Computed values

[r2SCAN+U] Ni3O3(OH) in Imma, orthorhombic: ΔHf = -1.12 eV/atom
[HSEsol] CsKCdTe2 (cesium potassium cadmium telluride) in I-4m2, tetragonal: ΔHf = -0.80 eV/atom
[HSE06+D3] IrO3 (iridium oxide) in Cmcm, orthorhombic: ΔHf = -0.07 eV/atom
[r2SCAN+rVV10] Li4PtH4 (lithium platinum hydride) in I4/m, tetragonal: ΔHf = -0.43 eV/atom
[DFT-PBE] MgV2O6 (magnesium vanadium oxide) in I4/mmm, tetragonal: ΔHf = -2.48 eV/atom; vs lab value: MgV2O6 (C2/m): formation enthalpy = -526.19 kcal/mol (298 K)
[DFT-r2SCAN] K5LiSc6Cl12F12 in P21: ΔHf = -3.19 eV/atom
[DFT-r2SCAN] Li4FeO5 (lithium iron oxide) in I4/m, tetragonal: ΔHf = -1.69 eV/atom
[r2SCAN+rVV10] RbInSe2 in I-4m2: ΔHf = -1.08 eV/atom